{"compound": "intermetallic Ni₃Ag₅", "space_group": "Cmmm, No. 65", "system": "no spin", "method": "WC", "remark": "doubtful: it includes the strain energy of another functional's geometry", "total energy minus that of the run with ferromagnetic starting moments [meV per Ni atom]": 1.73}